Calculated properties

Calculations on a (10-1)-oriented surface of CuPbAsO4 (P-1, triclinic) with r²SCAN+rVV10 yield a specific surface energy of 0.50 J m-2.
With r2SCAN, we obtain for the (001) surface of Mn3FeCo4 (P4/mmm) a specific surface energy of 2.40 J m-2.